Simulation summary

r²SCAN predicts that the (100) surface of Heusler Fe2TiSn (Fm-3m) (ending in half a plane of Fe over TiSn) has a direction-averaged surface stress (tensile positive) of 1.7 N/m.

r²SCAN gives orthorhombic ordered Ba0.75Sr0.25SnO3 (Pmmm, no. 47) (remark: without LO-TO splitting) an ω_max(Γ) of 764 1/cm.

r2SCAN+U predicts that monoclinic V2Al2O7 (C2/c, no. 15) has a Λ50 (r2SCAN+U phonon BTE, 300 K) of 11.2 nm and a four-phonon scattering fraction for heat-carrying modes at 300 K from the Boltzmann transport equation with r2SCAN+U of 9.0 %.

r²SCAN gives La5Ga2P (Pnma) a number of 5d electrons per lanthanum atom in filled states of 2.1, an occupied La 5d band centre relative to EF of -1.52 eV, a number of 4f electrons per lanthanum atom in filled states of 0.1, an occupied La 4f band centre relative to EF of -1.12 eV, a number of 4s electrons per gallium atom in filled states of 1.2 and an occupied Ga 4s band centre relative to EF of -5.58 eV.

r²SCAN gives tetragonal ZnAuIrHf (I-4m2, no. 119) a minimum Hf–Au interatomic distance of 2.82 Å, a minimum Hf–Ir interatomic distance of 2.82 Å and a minimum Ir–Zn interatomic distance of 2.82 Å.

r2SCAN and r2SCAN+rVV10 gives tetragonal MgAg2SiTe4 (I-42m, no. 121) an ωLO,max of 366 1/cm.

r2SCAN+rVV10 gives Ag(001) on a C(0001) (graphite type) substrate (remark: this method failed its lab check) a work of separation of 0.51 J/m^2, an adhesion work (no more than twice the surface energy of the metal) of 0.51 J/m^2 and a wetting angle of 128 deg. In the lab, Ag on C (diamond) shows a work of adhesion of 0.45 J/m² (1273 K, liquid metal, wetting angle).

r2SCAN+U gives orthorhombic CoTe2O5 (Pbcn, no. 60) an elastic constant C11 of 114 GPa, an elastic constant C12 of 35.9 GPa, an elastic constant C13 of 61.5 GPa, an elastic constant C22 of 118 GPa, an elastic constant C23 of 45.8 GPa and an elastic constant C33 of 101 GPa.

r²SCAN predicts that monoclinic Ga2Au3Pd2 (C2/m, no. 12) has a C_abs/V of a small sphere in water (400–700 nm) of 23 μm²/μm³ and a C_abs/V of a small sphere in water (700–1350 nm) of 3.5 μm²/μm³.

r²SCAN gives cubic Cu3Si (Pm-3m, no. 221) a N(EF) of 0.27 per eV per atom.

r2SCAN+U+rVV10 predicts that KCoFe2Br8 (P1) has an E_form of -0.9 eV per atom.

r2SCAN+U+rVV10 gives tetragonal VRb2Cl5F (I4mm, no. 107) a CBM effective mass of 6.20 mₑ.

r2SCAN+rVV10 with HSE06 band edges gives Sb vacancy in SrLaSbTe (R3m) (remark: further charges may be stable) a (2+/3+) charge transition level above the VBM of 0.07 eV, a (2+/3+) charge transition level below the CBM of 0.84 eV, a (+/2+) charge transition level above the VBM of 0.85 eV, a (+/2+) charge transition level below the CBM of 0.07 eV, a (0/+) charge transition level above the VBM of 0.90 eV and a (0/+) charge transition level below the CBM of 0.01 eV.

a dielectric-dependent hybrid+SOC gives the Bi0.5Y0.5ScO3/KTaO3 heterojunction on a (001) KNbO3 substrate a VBM of Bi0.5Y0.5ScO3 relative to KTaO3 of 0.910 eV, a calculated band gap Eg of Bi0.5Y0.5ScO3 of 4.23 eV and a calculated band gap Eg of KTaO3 of 3.76 eV.

r²SCAN predicts that the (001) surface of Ca2Pd2Al (C2/c) (ending in half a plane of Al over Ca) has a γ_surf of 1.1 J/m^2.

r²SCAN predicts that rhombohedral Ir2RhLa6N (R3, no. 146) has a Bader volume averaged over La sites of 26.4 Å³, a Bader volume averaged over Rh sites of 31.4 Å³, a Bader volume averaged over Ir sites of 36.3 Å³ and a Bader volume averaged over N sites of 17.3 Å³.

r2SCAN+U predicts that orthorhombic MnZnSiO4 (Cmcm, no. 63) has a bulk elastic modulus of 152 GPa.

r²SCAN gives hexagonal Sn3ZnLa5 (P63/mcm, no. 193) a saturation magnetization of 0.10 T and a spin polarization at EF of 51 %.

r²SCAN predicts that Ti4PdN2 (Cmcm) has an unscreened Drude ħω_p of 3.24 eV, a minimum Drude plasma frequency over polarization directions of 2.02 eV, a lowest plasmon excitation energy of 11.56 eV, a plasmonic FOM (−Re ε/Im ε) at 633 nm of 0.10, a solar absorptance of an opaque sample of 43 % and a visible light transmittance of a 10 nm film of 27 %.

r2SCAN+rVV10 with HSE06 band edges predicts that tetragonal ZrO2(100) on a cubic Lu2O3(110) substrate has a VBM of ZrO2 relative to Lu2O3 of -0.17 eV and a CBM of ZrO2 relative to Lu2O3 of -0.20 eV.

r2SCAN+SOC predicts that monoclinic IrF3 (C2/m, no. 12) has an Eg (r2SCAN+SOC) of 2.01 eV.

r2SCAN+rVV10 shifted to the HSE06 gap gives tetragonal Al2TeS2 (I41md, no. 109) a direct absorption edge (α = 1 μm⁻¹) of 3.66 eV, a calculated onset energy in excess of the band gap Eg of 0.14 eV, a direct absorption edge (α = 10 μm⁻¹) of 3.79 eV, an α_dir(589 nm) of 0.00 per μm and a theoretical maximum power conversion efficiency of a 0.5 μm thick solar cell from direct absorption of 0.7 %.

r²SCAN gives tetragonal Pt8Ge (I4/mmm, no. 139) a real part ε1 of the complex permittivity for 633 nm light of -11 and an absorptive part ε2 of the complex permittivity for 633 nm light of 26.

r2SCAN+U gives monoclinic VZnP2O7 (P21/c, no. 14) a net magnetization of 0.0 μ_B/atom.